rhombohedral BaSr₂Ga₃Sn₃H₃ [R3], fixed BaSr₂In₃Sn₃H₃ cell | r²SCAN | mean distance to the closest neighbouring atom 2.249 Å | d_avg (Ga site to first-shell neighbours) 1.723 Å
monoclinic Sr₂SiF₈(001) slab [C2/m], film 4.4 angstroms in thickness | HSE | mean distance to the closest neighbouring atom 1.906 Å | distance between the top and bottom atomic planes of the slab 2.979 Å | minimum nearest-neighbour distance 1.669 Å
trigonal In₆P₃AsSb₂ [P3m1], -1.5% [11̄00] uniaxial strain, lateral dimensions fixed | r²SCAN | mean distance to the closest neighbouring atom 2.602 Å | minimum first-shell distance around In 2.543 Å | longest In–neighbour distance in the first coordination sphere 2.820 Å
tetragonal Ti₃Pd₂(110) slab [P4/mmm], film 6.0 angstroms in thickness | r²SCAN | mean distance to the closest neighbouring atom 2.714 Å | distance between the top and bottom atomic planes of the slab 4.128 Å | minimum nearest-neighbour distance 2.660 Å
tetragonal IrPdSi [P4/nmm], fixed IrNiSi cell | r²SCAN | mean distance to the closest neighbouring atom 2.259 Å | ⟨d_NN⟩ (Pd site, 12-fold coordination) 2.553 Å
monoclinic SnTe₅(100) slab [P2/m], film 16.4 angstroms in thickness | r²SCAN | mean distance to the closest neighbouring atom 2.947 Å | distance between the top and bottom atomic planes of the slab 14.74 Å | minimum nearest-neighbour distance 2.828 Å
CdO [P3221], on the lattice of HgO | r²SCAN+D3(BJ) | mean distance to the closest neighbouring atom 2.307 Å | ⟨d_NN⟩ (Cd site, 2-fold coordination) 2.307 Å
Ta5Au3 [P4/mmm], on the lattice of Zr5Au3 | GGA-PBEsol | mean distance to the closest neighbouring atom 2.956 Å | d_avg (Ta site to first-shell neighbours) 3.135 Å